Calculated properties

BaLiAs (#187) by r2SCAN+rVV10 and r2SCAN → averaged LO-phonon energy ELO 21 meV